Calculated properties

According to PET-MAD-S 1.6 (machine-learned potential), Ca3Ag2Cu in Cmmm has a lowest zone-center optical phonon frequency (negative if imaginary) of 27.70 1/cm.

At the r²SCAN+rVV10 with HSE06 band edges level, the F-43m InSb(111)A/P-3m1 PtS2(0001) heterojunction shows a valence-band offset (InSb minus PtS2) of 0.914 eV and a conduction-band offset (InSb minus PtS2) of -0.197 eV.

According to DFT-PBEsol, CuAu-ordered Ga0.5Al0.5N (under an applied pressure of 4 GPa) has a V/N of 10.7 Å³ per atom.

At the r²SCAN and HSE06 level, Ag2F3 in C2/c shows an optical dielectric constant of 3.63, a vibrational part of the static dielectric constant of 6.96, a refractive index of 1.91, a birefringence magnitude of 0.310, a reflectivity below the band gap of 0.097 and an electronic polarizability of 8.15 Å³ per formula unit.

According to r²SCAN+rVV10, FrKI2 in R-3m has an energy above the convex hull of 38 meV atom⁻¹, a crystallographic density D_x of 4.22 g/cc and a formation energy with SOC of -1.669 eV atom⁻¹.

At the DFT (LDA) level, TaNi2B4 in Immm (under an applied pressure of 3 GPa) shows a mean density of states in a window of roughly ±0.2 eV centred on E_F of 0.387 states/eV per atom.

According to r²SCAN+rVV10, ZnO-GeO2-SnO2 glass (29 mol% GeO2 and 25 mol% SnO2, balance ZnO) (remark: a learned potential made the glass) has a vibrational specific heat (harmonic, T = 100 K) of 0.201 kJ/(kg K), a vibrational specific heat (harmonic, T = 150 K) of 0.291 kJ/(kg K), a vibrational specific heat (harmonic, T = 200 K) of 0.361 kJ/(kg K), a vibrational specific heat (harmonic, T = 250 K) of 0.414 kJ/(kg K), a vibrational specific heat (harmonic, T = 300 K) of 0.453 kJ/(kg K) and a vibrational specific heat (harmonic, T = 400 K) of 0.505 kJ/(kg K).

According to DFT-r2SCAN, ZrNb2Ru in Immm has a CIELAB lightness of 83, a colour parameter a* of 0.00, a yellowness (b*) of 2 and a C* (CIELAB color) of 2.

At the r²SCAN+rVV10 level, Cs3TcN3 in C2/m shows a conduction-band density-of-states effective mass of 0.83 m_e, a conduction band effective density of states N_c at 300 K of 1.9e+19 per cm³, a ΔE to next CB of 0.04 eV, an effective mass of a hole (m*_h) of 1.7 m_e, a m_h* (DOS) of 2.1 m_e and a valence-band effective DOS at 300 K of 7.5e+19 per cm³.

According to DFT-r2SCAN, Ni5Al3 in Cmmm (+3% biaxial strain in the (010) plane, other dimensions held) has a lowest zone-center optical phonon frequency (negative if imaginary) of 111.4 1/cm.

At the DFT-PBEsol level, CaCu2Si2N in I4/mmm shows a lowest zone-center optical phonon frequency (negative if imaginary) of 115.5 1/cm.

According to DFT-r2SCAN, CaZn6Ga6 in Immm has a ρλ product along the least favorable axis of 14.4 ×10⁻¹⁶ Ω m².

At the DFT-HSE06 level, K3FeV2O8 in P-3m1 shows a calculated smallest direct band-gap energy E_g,dir of 3.36 eV.

At the r²SCAN+U level, BaVOF4 in Pca2_1 shows an electron effective mass along [001] of 1.9 m_e.

At the DFT-r2SCAN level, La5Sc4 in I4/mmm shows a number of electrons per f.u. not assigned to any atom of 0.36.

At the r²SCAN+rVV10 with HSE06 band edges level, 2H-MoS2 in P6_3/mmc shows a p-type pinning level above the valence band edge of -1.69 eV and an n-type Fermi-level limit below the conduction band edge of -1.05 eV.

At the DFT-r2SCAN level, ScNi5Si2 in Immm shows an average atomic basin volume of scandium from Bader analysis of 10.9 Å^3, an average atomic basin volume of nickel from Bader analysis of 12.9 Å^3 and an average atomic basin volume of silicon from Bader analysis of 12.2 Å^3.

According to DFT-PBEsol, RbTlP in C2/m has a compression modulus of 26 GPa.

According to DFT-HSE06, SrV2O6 in P-31m has an optical dielectric constant of 5.17, a refractive index of 2.27, a birefringence magnitude of 0.629, a reflectivity below the band gap of 0.151 and an electronic polarizability of 15.9 Å³ per formula unit.

At the r²SCAN shifted to the HSE06 gap level, K2SiH5F in I4mm shows a refractive index for 589 nm light polarised normal to the c axis of 1.65 and a refractive index n_c at 589 nm of 1.61.

According to r²SCAN+rVV10 with HSE06 band edges, a hydrogen interstitial in Ba3S4I2 in C2/c has a zero-phonon energy for electron capture at a centre of charge +1 of 1.91 eV, a Franck–Condon shift for electron capture at charge +1 of 1.44 eV, an avg. phonon energy (e⁻ capture at q = +1) of 45 meV, a lower bound on the Huang–Rhys factor S for electron capture in charge state +1 of 32.0 and a classical energy barrier to non-radiative electron capture by the defect in charge state +1 of 0.04 eV.

According to DFT-r2SCAN, Ba3Pd4Cu4 in I-43m has a Fermi-level density of states of 0.13 per eV per atom.

At the DFT-r2SCAN level, amorphous SiO2/predominantly crystalline HfO2 with an oxide layer of 75% zirconium and 25% germanium (remark: a learned potential made the glass) shows a threshold voltage shift of -0.097 V, an extra thickness of 2.653 Å and a formation energy per cation from the crystalline oxide of 0.347 eV.

According to DFT-r2SCAN, glassy Co62Fe14Ni7Zr17 (remark: a learned potential made the glass) has a dens. of 8.219 g/cc, an average number of nearest neighbors per atom of 12.4, an average nearest-neighbor bond length of 2.631 Å and an E_form of -0.0310 eV atom⁻¹.